First-principles data

rocksalt YN (Fm-3m, No. 225), at 600 K | r²SCAN | lattice thermal conductivity κL 9.6 W/(m·K) | kL (no isotope scattering) 9.6 W/(m·K) | phonon thermal conductivity for a grain size of 100 nm 6.9 W/(m·K) | lattice contribution to the thermal diffusivity 3.6 mm²/s | CV/V 2.69 MJ/(m³ K) | heat-capacity-weighted relative anharmonic linewidth (% of phonon frequency) 4.1
AlCl3 (C2/m, No. 12), at 600 K | r²SCAN+rVV10 | a-axis lattice thermal conductivity 4.7 W/(m·K) | lattice thermal conductivity along the b axis 4.7 W/(m·K) | c-axis lattice thermal conductivity 1.1 W/(m·K)
ZrTaVO6 (P42nm, No. 102), at 600 K | r²SCAN+U | a-axis lattice thermal conductivity 3.9 W/(m·K) | lattice thermal conductivity along the b axis 3.9 W/(m·K) | c-axis lattice thermal conductivity 3.5 W/(m·K)
In(TeO3)F (P21/c, No. 14), at 300 K | r²SCAN+rVV10 | lattice thermal conductivity κL 3.2 W/(m·K) | kL (no isotope scattering) 3.2 W/(m·K) | phonon thermal conductivity for a grain size of 100 nm 2.4 W/(m·K) | lattice contribution to the thermal diffusivity 1.4 mm²/s | CV/V 2.31 MJ/(m³ K) | heat-capacity-weighted relative anharmonic linewidth (% of phonon frequency) 2.4
HfVO4 (P2/c, No. 13), at 300 K | r²SCAN+U | lattice thermal conductivity κL 8.2 W/(m·K) | kL (no isotope scattering) 8.2 W/(m·K) | phonon thermal conductivity for a grain size of 100 nm 5.3 W/(m·K) | lattice contribution to the thermal diffusivity 2.8 mm²/s | CV/V 2.96 MJ/(m³ K) | heat-capacity-weighted relative anharmonic linewidth (% of phonon frequency) 1.9
IrS4 (P21/c, No. 14), at 600 K | r²SCAN+rVV10 (remark: metallic, and in good metals electrons carry most of the heat; the lattice part leaves out scattering by electrons, so may be too high) | a-axis lattice thermal conductivity 2.9 W/(m·K) | lattice thermal conductivity along the b axis 8.2 W/(m·K) | c-axis lattice thermal conductivity 9.9 W/(m·K)
O'3-NaNiO2, at 600 K | r²SCAN+U | a-axis lattice thermal conductivity 5.8 W/(m·K) | lattice thermal conductivity along the b axis 14 W/(m·K) | c-axis lattice thermal conductivity 3.9 W/(m·K)
AgCuPtO4 (C2/m, No. 12), at 600 K | r²SCAN | a-axis lattice thermal conductivity 2.2 W/(m·K) | lattice thermal conductivity along the b axis 4.4 W/(m·K) | c-axis lattice thermal conductivity 2.0 W/(m·K)
gamma-MnS (P63mc, No. 186), at 300 K | r²SCAN | a-axis lattice thermal conductivity 16 W/(m·K) | lattice thermal conductivity along the b axis 16 W/(m·K) | c-axis lattice thermal conductivity 17 W/(m·K)
GdCuO3 (Pnma, No. 62), at 600 K | r²SCAN | lattice thermal conductivity κL 4.5 W/(m·K) | kL (no isotope scattering) 4.5 W/(m·K) | phonon thermal conductivity for a grain size of 100 nm 3.4 W/(m·K) | lattice contribution to the thermal diffusivity 1.3 mm²/s | CV/V 3.34 MJ/(m³ K) | heat-capacity-weighted relative anharmonic linewidth (% of phonon frequency) 3.0
MnUO4 (Imma, No. 74), at 300 K | r²SCAN+U | lattice thermal conductivity κL 6.7 W/(m·K) | kL (no isotope scattering) 6.7 W/(m·K) | phonon thermal conductivity for a grain size of 100 nm 5.2 W/(m·K) | lattice contribution to the thermal diffusivity 2.6 mm²/s | CV/V 2.59 MJ/(m³ K) | heat-capacity-weighted relative anharmonic linewidth (% of phonon frequency) 2.8
CdSbP (C2, No. 5), at 600 K | r²SCAN+rVV10 | lattice thermal conductivity κL 1.2 W/(m·K) | kL (no isotope scattering) 1.2 W/(m·K) | phonon thermal conductivity for a grain size of 100 nm 0.90 W/(m·K) | lattice contribution to the thermal diffusivity 0.80 mm²/s | CV/V 1.55 MJ/(m³ K) | heat-capacity-weighted relative anharmonic linewidth (% of phonon frequency) 5.2